{"compound": "Ti2N2O", "space_group": "P-3m1", "method": "DFT (r2SCAN)", "calculated direct band gap [eV]": 1.058}
{"compound": "CsGaAsH", "space_group": "P3m1", "method": "hybrid DFT (HSE06)", "calculated direct band gap [eV]": 1.687}